Simulation summary

## AgInSn₂SiN₄ (space group P2₁/c, monoclinic)
r2SCAN+rVV10 results
density: 6.28 g/cm³
cohesive energy: 4.33 eV/atom

## Ba₃Au₄In₇ (space group C2/m, monoclinic)
r2SCAN results
elastic constant (C46): -2.9 GPa

## Pd₇Ga₃ (space group C2/m, monoclinic), Ga and Pd on each other's sites, charge: 0
r2SCAN results
energy to exchange two nearby atoms: 1.26 eV

## VNi₂Ir (space group I4̄m2, tetragonal)
r2SCAN results
shear modulus: 120 GPa
Young's modulus: 314 GPa
Poisson ratio: 0.31
density: 12.5 g/cm³
hydrostatic bulk modulus: 272 GPa
universal anisotropy index: 0.81

## β-potassium borohydride, Ca substitutional on K
HSE06 results
remark: further charges may be stable
transition level above valence band (+1/0): 6.74 eV
transition level below conduction band (+1/0): 0.66 eV

## KB3S5 (space group P1), +2.4% uniaxial strain along [010], other dimensions held
GW (G0W0@HSE06) results
theoretical band gap: 4.76 eV

## Ta₂NiSe₇ (space group C2/m, monoclinic), electrons
r2SCAN+SOC results
remark: The undoped crystal's own electrons and holes change the coefficient by 10 μV/K or more up to 10²⁰ per cm³ at 300 K, up to 10²⁰ at 600 K and up to 10²¹ at 900 K, and the second set's often at heavier doping and lower temperature too. Those values, of which some even have their sign reversed, hang on the overlap, and on giving electrons and holes the same relaxation time. r2SCAN can close a real gap. HSE06 gives these bands no gap
Seebeck coefficient at 600 K (doping 1e+18 per cm³): 1 μV/K
Seebeck coefficient at 600 K (doping 1e+19 per cm³): 0 μV/K
Seebeck coefficient at 600 K (doping 1e+20 per cm³): -3 μV/K
Seebeck coefficient at 600 K (doping 1e+21 per cm³): -34 μV/K

## Ca₂CuAl₇ (space group P4̄m2, tetragonal)
r2SCAN results
mean interband ε2 from 800 to 2500 nm: 32